Mg$_2$TeSe (space group I-42d, tetragonal), substitutional Nd on the Mg site, at the chemical potential limit most favorable to the defect / r²SCAN+rVV10 with HSE06 band edges (remark: further charges may be stable) / formation energy with Fermi level in mid gap 0.78 eV
BiSb$_3$O$_9$ (space group P2$_1$/m, monoclinic), substitutional Ni on the Sb site, Wyckoff position 4f (0.47, 0.01, 0.7), chemical potentials set by the host's decomposition products / r²SCAN with HSE06 band edges / formation energy with Fermi level in mid gap 3.75 eV
ZrSi$_2$O$_6$ (space group C2/c, monoclinic), native Si interstitial, at the chemical potential limit most favorable to the defect / r²SCAN with HSE06 band edges / formation energy with Fermi level in mid gap 2.49 eV
chalcopyrite MgGeAs$_2$, substitutional Al on the Mg site, at the chemical potential limit most favorable to the defect / r²SCAN with HSE06 band edges (remark: further charges may be stable) / formation energy with Fermi level in mid gap 0.46 eV